DFT results

r2SCAN+rVV10 gives C10H14DyN3O10 [P-1] an electrons per atom (filled shells, N 2p) of 2.4, a band centre from the valence band top (filled shells, N 2p) of -6.79 eV, an electrons per atom (filled shells, H 1s) of 0.6, a band centre from the valence band top (filled shells, H 1s) of -6.08 eV, an electrons per atom (filled shells, Dy 5d) of 1.2 and a band centre from the valence band top (filled shells, Dy 5d) of -5.20 eV.

r2SCAN+rVV10 predicts that C4H4AgF4N2NbO [Cmce] has an electrons per atom (filled shells, Ag 4d) of 9.8, a band centre from the valence band top (filled shells, Ag 4d) of -2.02 eV, an electrons per atom (filled shells, Nb 4d) of 2.3, a band centre from the valence band top (filled shells, Nb 4d) of -5.91 eV, an electrons per atom (filled shells, C 2p) of 2.4 and a band centre from the valence band top (filled shells, C 2p) of -5.88 eV.

r²SCAN predicts that Bi3AsO7 [P-1] has an electrons per atom (filled shells, As 4p) of 1.2, a band centre from the valence band top (filled shells, As 4p) of -5.84 eV, an electrons per atom (filled shells, O 2p) of 5.0 and a band centre from the valence band top (filled shells, O 2p) of -2.94 eV.

r2SCAN+rVV10 gives C6H12O14P2Zn [P-1] an electrons per atom (filled shells, Zn 3d) of 10, a band centre from the valence band top (filled shells, Zn 3d) of -3.64 eV, an electrons per atom (filled shells, H 1s) of 0.5, a band centre from the valence band top (filled shells, H 1s) of -6.72 eV, an electrons per atom (filled shells, C 2p) of 2.5 and a band centre from the valence band top (filled shells, C 2p) of -4.76 eV.

r²SCAN gives Sc3PtAl3Ge2 [P-62m] an electrons per atom (filled shells, Sc 3d) of 1.9, a band centre from the Fermi level (filled shells, Sc 3d) of -2.47 eV, an electrons per atom (filled shells, Pt 5d) of 9.0, a band centre from the Fermi level (filled shells, Pt 5d) of -4.89 eV, an electrons per atom (filled shells, Al 3p) of 2.3 and a band centre from the Fermi level (filled shells, Al 3p) of -4.34 eV.

r²SCAN gives Sc6Co2Ga [Immm] an electrons per atom (filled shells, Sc 3d) of 1.8, a band centre from the Fermi level (filled shells, Sc 3d) of -1.39 eV, an electrons per atom (filled shells, Co 3d) of 8.0, a band centre from the Fermi level (filled shells, Co 3d) of -1.72 eV, an electrons per atom (filled shells, Ga 4s) of 1.3 and a band centre from the Fermi level (filled shells, Ga 4s) of -6.32 eV.

r²SCAN predicts that Ti4AsTe5 [C2/m] has an electrons per atom (filled shells, Te 5s) of 1.8, a band centre from the Fermi level (filled shells, Te 5s) of -11.32 eV, an electrons per atom (filled shells, Te 5p) of 4.4 and a band centre from the Fermi level (filled shells, Te 5p) of -2.94 eV.

r²SCAN gives Pd7GaAs2Te2 [I4/mmm] an electrons per atom (filled shells, Pd 4d) of 9.2, a band centre from the Fermi level (filled shells, Pd 4d) of -3.29 eV, an electrons per atom (filled shells, Ga 4s) of 1.3, a band centre from the Fermi level (filled shells, Ga 4s) of -6.47 eV, an electrons per atom (filled shells, Ga 4p) of 2.0 and a band centre from the Fermi level (filled shells, Ga 4p) of -3.87 eV.

r²SCAN gives CeMo2Si2C [P4/mmm] an electrons per atom (filled shells, Ce 5d) of 2.2, a band centre from the Fermi level (filled shells, Ce 5d) of -3.30 eV, an electrons per atom (filled shells, Ce 4f) of 1.1, a band centre from the Fermi level (filled shells, Ce 4f) of -0.55 eV, an electrons per atom (filled shells, Mo 4d) of 5.2 and a band centre from the Fermi level (filled shells, Mo 4d) of -3.05 eV.

r²SCAN gives Bi2ThO4Se [P4/mmm] an electrons per atom (filled shells, Bi 6s) of 1.8, a band centre from the valence band top (filled shells, Bi 6s) of -9.52 eV, an electrons per atom (filled shells, Bi 6p) of 1.5, a band centre from the valence band top (filled shells, Bi 6p) of -4.28 eV, an electrons per atom (filled shells, Th 6d) of 1.3 and a band centre from the valence band top (filled shells, Th 6d) of -4.41 eV.

r²SCAN gives Sr2GaSbO6 [I4/m] an electrons per atom (filled shells, Ga 4s) of 0.5, a band centre from the valence band top (filled shells, Ga 4s) of -6.49 eV, an electrons per atom (filled shells, Ga 4p) of 0.8, a band centre from the valence band top (filled shells, Ga 4p) of -4.03 eV, an electrons per atom (filled shells, Sb 5s) of 0.7 and a band centre from the valence band top (filled shells, Sb 5s) of -8.06 eV.

r²SCAN gives La3Pt3Ge [C2/m] an electrons per atom (filled shells, La 5d) of 2.1, a band centre from the Fermi level (filled shells, La 5d) of -2.59 eV, an electrons per atom (filled shells, La 4f) of 0.2, a band centre from the Fermi level (filled shells, La 4f) of -2.24 eV, an electrons per atom (filled shells, Pt 5d) of 8.9 and a band centre from the Fermi level (filled shells, Pt 5d) of -3.39 eV.

r2SCAN+rVV10 gives C14H13NOS [P2_1] an electrons per atom (filled shells, C 2p) of 2.8, a band centre from the valence band top (filled shells, C 2p) of -4.45 eV, an electrons per atom (filled shells, H 1s) of 0.7, a band centre from the valence band top (filled shells, H 1s) of -5.51 eV, an electrons per atom (filled shells, O 2p) of 4.7 and a band centre from the valence band top (filled shells, O 2p) of -3.48 eV.

r²SCAN predicts that PtSnSe [Pca21] has an electrons per atom (filled shells, Se 4p) of 4.4 and a band centre from the valence band top (filled shells, Se 4p) of -3.43 eV.

r²SCAN gives BiMgRh2O6 [R3] an electrons per atom (filled shells, O 2p) of 5.0 and a band centre from the Fermi level (filled shells, O 2p) of -4.42 eV.

r2SCAN+rVV10 predicts that Na3PaSn2Te6 [C2/m] has an electrons per atom (filled shells, Pa 6d) of 2.9, an electrons per atom (filled shells, Pa 5f) of 1.7, a band centre from the valence band top (filled shells, Pa 5f) of -1.19 eV, an electrons per atom (filled shells, Sn 5s) of 1.9, a band centre from the valence band top (filled shells, Sn 5s) of -5.56 eV and an electrons per atom (filled shells, Sn 5p) of 1.9.

r²SCAN predicts that EuPdPb2 [Cmcm] has an electrons per atom (filled shells, Pb 6s) of 1.5, a band centre from the Fermi level (filled shells, Pb 6s) of -8.68 eV, an electrons per atom (filled shells, Pb 6p) of 2.5 and a band centre from the Fermi level (filled shells, Pb 6p) of -2.56 eV.

r²SCAN gives CuSbOS [Pbcm] an electrons per atom (filled shells, Cu 3d) of 9.7, a band centre from the valence band top (filled shells, Cu 3d) of -2.36 eV, an electrons per atom (filled shells, Sb 5s) of 1.7, a band centre from the valence band top (filled shells, Sb 5s) of -8.42 eV, an electrons per atom (filled shells, Sb 5p) of 1.6 and a band centre from the valence band top (filled shells, Sb 5p) of -5.40 eV.

r²SCAN predicts that Li7Nb8O24 [P1] has an electrons per atom (filled shells, Nb 4d) of 2.5, a band centre from the valence band top (filled shells, Nb 4d) of -3.31 eV, an electrons per atom (filled shells, O 2p) of 4.9 and a band centre from the valence band top (filled shells, O 2p) of -1.91 eV.

r2SCAN+U predicts that Ca3FeScSi3O12 [Ia-3] has an electrons per atom (filled shells, O 2p) of 5.2 and a band centre from the valence band top (filled shells, O 2p) of -2.30 eV.

r²SCAN predicts that TmAl3C3 [P63/mmc] has an electrons per atom (filled shells, Tm 5d) of 2.0, an electrons per atom (filled shells, Al 3p) of 1.5, an electrons per atom (filled shells, C 2p) of 3.8 and a band centre from the valence band top (filled shells, C 2p) of -3.01 eV.

r2SCAN+rVV10 gives C14H15NO6 [P-1] an electrons per atom (filled shells, C 2p) of 2.7, a band centre from the valence band top (filled shells, C 2p) of -4.46 eV, an electrons per atom (filled shells, H 1s) of 0.7, a band centre from the valence band top (filled shells, H 1s) of -4.71 eV, an electrons per atom (filled shells, O 2p) of 4.4 and a band centre from the valence band top (filled shells, O 2p) of -3.38 eV.

r2SCAN+rVV10 predicts that Ac4N2S3 [Pnnm] has an electrons per atom (filled shells, Ac 6d) of 1.6, a band centre from the valence band top (filled shells, Ac 6d) of -2.41 eV, an electrons per atom (filled shells, Ac 5f) of 0.4, a band centre from the valence band top (filled shells, Ac 5f) of -2.18 eV, an electrons per atom (filled shells, N 2p) of 3.8 and a band centre from the valence band top (filled shells, N 2p) of -0.92 eV.

r²SCAN gives Sr2NpHfS6 [P21/c] an electrons per atom (filled shells, Np 6d) of 2.4, an electrons per atom (filled shells, Np 5f) of 3.9, a band centre from the valence band top (filled shells, Np 5f) of -0.70 eV, an electrons per atom (filled shells, Hf 5d) of 2.6, an electrons per atom (filled shells, S 3p) of 4.9 and a band centre from the valence band top (filled shells, S 3p) of -2.04 eV.